r2SCAN gives F₁₀Tl₄Zn₃ in I4/mmm a number of electrons in occupied 6s states per Tl atom of 1.9, an occupied Tl 6s band centre relative to the VBM of -2.02 eV, a number of electrons in occupied 6p states per Tl atom of 0.5, an occupied Tl 6p band centre relative to the VBM of -3.32 eV, a number of electrons in occupied 3d states per Zn atom of 10 and an occupied Zn 3d band centre relative to the VBM of -3.83 eV.
r2SCAN predicts that Co₇Ti₂ in Fmmm has a shear modulus of elasticity of 78.2 GPa, a Young's modulus (Y) of 205 GPa, a Poisson's ratio ν of 0.31, a theoretical density of 7.83 g/cc, a modulus of hydrostatic compression of 179 GPa and a universal elastic anisotropy index of 0.49.
HSE06 gives BaPd2Si in R-3m a formation energy per atom of -0.79 eV atom⁻¹.
r2SCAN predicts that RhRu₃ in Pmmn has a number of electrons in occupied 4d states per Ru atom of 7.1, an occupied Ru 4d band centre relative to E_F of -3.31 eV, a number of electrons in occupied 4d states per Rh atom of 8.1 and an occupied Rh 4d band centre relative to E_F of -3.63 eV.
a dielectric-dependent hybrid + SOC gives the β-Ga1.75Al0.25O3–β-Al0.25In0.25Ga1.5O3 heterointerface on a (010) β-Ga1.75Al0.25O3 substrate (remark: this method failed a lab check: barrier for holes) a valence-band offset (β-Ga1.75Al0.25O3 minus β-Al0.25In0.25Ga1.5O3) of -0.017 eV.
r2SCAN gives Ga₉Rh₂Y₃ in Immm a number of electrons in occupied 4p states per Ga atom of 2.2 and an occupied Ga 4p band centre relative to E_F of -3.65 eV.
r2SCAN+DMFT at 600 K with U = 6.2 eV and a fixed double counting gives Fe₈NbScZr₂ in R3m (u: 6.2, double counting: fixed, bands: r2scan, kelvin: 600) a magnetic-ion PDOS normalized to the total DOS at the poorer DMFT gap edge (0 when the gap is absent or determined by a wide band) of 0.00 %.
r2SCAN predicts that CuGaMg₂S₄ in I4̄2m has a shear modulus of elasticity of 26.6 GPa, a Young's modulus (Y) of 70.8 GPa, a Poisson's ratio ν of 0.33, a theoretical density of 3.13 g/cc, a modulus of hydrostatic compression of 69.8 GPa and a universal elastic anisotropy index of 0.94.
PBEsol gives Ti2V4W3 in P-3m1 a c33 of 278.2 GPa, a c44 of 72.01 GPa, a ν_H of 0.365, a polycrystalline P-wave velocity of 5.257 km s⁻¹, a polycrystalline shear wave velocity of 2.422 km s⁻¹ and a Debye temperature derived from elastic moduli of 333.5 K.
r2SCAN+U+rVV10 predicts that C₂H₁₂Fe₂N₂O₁₀P₂ in P2₁/c has an effective density of states for holes at room temperature of 5.2e+20 cm^-3 and an energy separation to the next valence band of the same spin of 0.00 eV.
r2SCAN and r2SCAN+rVV10 predicts that CuScTe₂ in C2/m has an ω_LO,max of 253 1/cm.
r2SCAN+rVV10 predicts that C26H40FeN2O2 in P-1 has an energy above the hull (EAH) of 119 meV per atom, an E_coh per atom of 4.58 eV atom⁻¹ and a theoretical density of 1.41 g/cc.
r2SCAN+rVV10 predicts that Se₅SrTh₂ in P2₁/c has a formation energy per atom of -2.15 eV atom⁻¹.
r2SCAN gives Al₇Au₃Ca in R3̄c an interband ε_2 at 0.5 eV of 74, an interband ε_2 at 0.75 eV of 40, an interband ε_2 at 1 eV of 24, an interband ε_2 at 1.25 eV of 21, an interband ε_2 at 1.5 eV of 22 and an interband ε_2 at 2 eV of 29.
PBEsol predicts that Fe₃NPd in Pm3̄m has a current-weighted carrier mean free path ℓ (300 K) of 5.5 nm and a spin polarisation of the current towards the majority spin of 32 %.
r2SCAN+rVV10 shifted to the HSE06 gap predicts that C₂₄H₂₀BRb (rubidium tetraphenylborate) in I4̄2m has a n_o(589 nm) of 1.83 and an index of refraction along c at a wavelength of 589 nm of 1.75.
PBEsol+D3(BJ) gives CsAsTe2 in R3m a m_e* of 0.12 m_0.
HSE06 predicts that C₁₆H₁₃BN₂ in P2₁ has a calculated energy gap of 2.88 eV.
r2SCAN predicts that ErK₃O₆Y₂ in C2/m (remark: 4f levels left out) has a calculated min. direct gap of 4.67 eV.
r2SCAN+rVV10 shifted to the HSE06 gap gives Ba₂CuS₅U in Cmc2₁ a n(0) of 2.56, an optical permittivity ε_opt of 6.57, a RI at 589 nm of 2.71, a long-wavelength birefringence of 0.275, a birefringence at a wavelength of 589 nm of 0.335 and a lowest photon energy with direct absorption coefficient α_dir ≥ 1 μm⁻¹ of 1.18 eV.
r2SCAN+rVV10 shifted to the HSE06 gap predicts that C₁₂H₁₆Cu₃N₁₆O₂ in C2/m has a n(0) of 1.79, an optical permittivity ε_opt of 3.22, a RI at 589 nm of 1.90, a long-wavelength birefringence of 0.148, a birefringence at a wavelength of 589 nm of 0.211 and a lowest photon energy with direct absorption coefficient α_dir ≥ 1 μm⁻¹ of 2.54 eV.
r2SCAN+rVV10 with HSE06 band edges predicts that an As_S center in ZrS₃ (zirconium trisulfide) in P2₁/m (at (0.03, 0.25, 0.83), Wyckoff 2e, for the growth condition that minimizes the defect's E_f) has an energy of defect formation with the Fermi level at the gap centre of 1.40 eV.
r2SCAN+rVV10 and r2SCAN predicts that AgClO₄Pb₄ in P4/n has a wavenumber ν̃ of the most intense IR line of 379 1/cm, a maximum IR mode intensity of 2390 km/mol, a sum of IR intensities of 6621 km/mol and an ω_LO,max of 520 1/cm.
PBE0 predicts that B₂₁W₅ in P6₃/m (remark: perhaps far from converged in the k-mesh) has an aggregate shear modulus of 266 GPa, an effective isotropic Young modulus Y of 619 GPa and a Poisson's ratio of a randomly oriented polycrystal of 0.161.
r2SCAN predicts that V3Mo6Cr2 in C2/m has a plasma frequency of 4.13 eV, a v_F,rms of 3.86 ×10⁵ m/s, a product of resistivity and mean free path of 13.0 ×10⁻¹⁶ Ω m², a minimum unscreened plasma frequency of 3.46 eV, a plasma frequency along the direction where it is highest of 4.86 eV and an electrical resistivity times electron mean free path (ρ·λ) for transport along the best axis of 10.5 ×10⁻¹⁶ Ω m².
r2SCAN with HSE06 band edges predicts that a Nᵢ center in Mg₃MoN₄ in Pmn2₁ (Δμ from equilibrium with the host's decomposition products) (remark: further charges may be stable) has a formation energy at the VBM for charge state +2 of 1.61 eV, a formation energy at the VBM for charge state +1 of 2.25 eV, a formation energy at the VBM for charge state 0 of 3.70 eV, a formation energy at the VBM for charge state -1 of 6.62 eV and a formation energy at the VBM for charge state -2 of 11.32 eV.
r2SCAN+U gives a Na₂O₈P₂V(110) slab in P2₁/c (outermost layer O, subsurface O and O) an energy of filled surface states above the top of the valence band of 0.89 eV, a depth of empty surface states below the conduction band minimum of 0.29 eV and a tensile surface stress τ averaged over in-plane directions of 0.1 N/m.
HSE06 gives BaO₃Sn₂ in C2/c a min. Sn–1NN distance of 2.046 Å and a maximum first-shell bond length around tin of 2.101 Å.
r2SCAN gives perovskite neodymium scandate (remark: 4f levels left out) an energy above the hull (EAH) of 0.0 meV per atom and a theoretical density of 6.07 g/cc. In experiments on it, the density is 6.122 g/cm³ (perovskite, from unit-cell volume).
r2SCAN predicts that B₂Ca₂O₇Si in P4̄2₁m has a wavenumber ν̃ of the most intense IR line of 1214 1/cm, a maximum IR mode intensity of 2073 km/mol, a sum of IR intensities of 10397 km/mol and an ω_LO,max of 1343 1/cm.
r2SCAN predicts that Cu₄Ge₄Mg₂Pm in I4/mmm has an atomic volume of 16.8 Å^3/atom.
r2SCAN+rVV10 shifted to the HSE06 gap gives Br₉Nb₂Rb₃ in P6₃/mmc a calculated E_onset − E_g of 0.05 eV, a lowest photon energy with direct absorption coefficient α_dir ≥ 10 μm⁻¹ of 1.30 eV, an absorption coefficient at 589 nm from direct transitions of 2.0 per μm and an ideal solar cell efficiency η (thickness L = 0.5 μm, direct absorption) of 26.1 %.